Task: estimate the r2SCAN+DMFT at 600 K with a fixed double counting result for LaThCo4B4 (F222).
Answer: magnetic-ion contribution to the states at the poorer edge of the DMFT gap (0 if there is no gap or a wide band sets it) 0.00 % and electronic heat capacity coefficient by DMFT 11 mJ/(mol K²)

Q: What does PBEsol+DMFT at 600 K with a fixed double counting give for K5 Te12 Ti6 (Pm)?
A: The magnetic-ion contribution to the states at the poorer edge of the DMFT gap (0 if there is no gap or a wide band sets it) is 0.00 % and the electronic heat capacity coefficient by DMFT is 117 mJ/(mol K²).

Task: estimate the PBEsol+DMFT at 600 K with a fixed double counting result for NiIr2 (Immm).
Answer: magnetic-ion contribution to the states at the poorer edge of the DMFT gap (0 if there is no gap or a wide band sets it) 0.00 % and electronic heat capacity coefficient by DMFT 8.1 mJ/(mol K²)

Q: What does r2SCAN+DMFT at 600 K with a fixed double counting give for Cd1 Co1 Gd4 (F-43m)?
A: The magnetic-ion contribution to the states at the poorer edge of the DMFT gap (0 if there is no gap or a wide band sets it) is 0.00 % and the electronic heat capacity coefficient by DMFT is 9.54 mJ/(mol K²).